Computed values

[r2SCAN with HSE06 band edges] orthorhombic barium orthosilicate, Ba self-interstitial (Ba_i) (remark: further charges may be stable): donor level (+/0) above Ev = 5.29 eV, donor level (+/0) below Ec = 1.13 eV
[r²SCAN] CaCu9Sn2 (space group P4/mbm): calculated Eg = 0.0 eV
[r²SCAN] trigonal bismuth trifluoride: band gap Eg neglecting spin-orbit coupling (r2SCAN) = 5.93 eV
[r2SCAN with HSE06 band edges] MgZrIrIn (space group F-43m), Ir vacancy (V_Ir), in the growth that favours it most: defect formation enthalpy with the Fermi energy at midgap = 2.65 eV
[r²SCAN] MnCuAu2 (space group P4/mmm): reflectance dip wavelength = 430 nm, reflectivity at the bottom of the spectral dip = 43 %
[AM05] PdNiGe (space group P4/nmm): formation energy per atom = -0.5 eV atom⁻¹
[r²SCAN] Sr20Ti20O60 glass, O-site H (H_O), mean over sites, Fermi level at the valence band's top, against H2 molecules and O2 molecules (remark: the same calculation in HSE06 failed its lab check; a learned potential made the glass): E_f (q = +1) = 1.66 eV, E_f (q = 0) = 4.94 eV, E_f (q = -1) = 8.51 eV
[r2SCAN+rVV10] Cu2HgGeTe3S (space group Cm): Pugh's ratio B/G = 2.53, longitudinal speed of sound = 3.70 km s⁻¹, sound velocity vT (shear mode) = 1.88 km s⁻¹, mean sound velocity vm = 2.11 km s⁻¹, Debye temp. = 212 K, minimum lattice thermal conductivity = 0.48 W/mK
[r²SCAN] ScSi (scandium monosilicide) (space group Immm): magnetic moment per atom = 0.0 μB/atom
[HSE03] ZrCl (zirconium monochloride) (space group P-3m1): near-Fermi-level density of states (DOS, window half-width ≈ 0.2 eV) = 0.510 states/eV per atom, mean carrier speed at the Fermi energy = 2.671 10⁵ m/s
[r2SCAN+U] Rb2NiO2 (space group I4/mmm): vib. free energy (50 K) = 38 meV per atom, vib. free energy (100 K) = 33 meV per atom, vib. free energy (200 K) = 10 meV per atom, vib. free energy (298 K) = -24 meV per atom, vib. free energy (600 K) = -166 meV per atom, vib. free energy (1000 K) = -413 meV per atom
[r²SCAN] La2FeGe4 (space group Amm2): C11 = 148 GPa, C12 = 35.1 GPa, C13 = 58.0 GPa, C22 = 138 GPa, C23 = 52.8 GPa, C33 = 99.3 GPa
[r2SCAN+rVV10+SOC] Hf2Ti2SnS10 (space group C2/m), sheet, 1 layer: surface ionisation energy = 6.6 eV
[optB86b-vdW] PdNiCuSn (space group Pmmm): near-Fermi-level density of states (DOS, window half-width ≈ 0.2 eV) = 0.439 states/eV per atom, mean carrier speed at the Fermi energy = 5.821 10⁵ m/s
[HSE] DyNi(SO4)(OH)3 (space group Pnma) (remark: 4f moments left out): magnitude of the largest Ni magnetic moment within atomic spheres = 1.72 μB
[r²SCAN] Sc2RuAl3 (10-11) surface (space group P63/mmc), top layer a half layer of Ru, then 2 Al: outward relaxation of surface Ru atoms relative to the slab center = -0.46 Å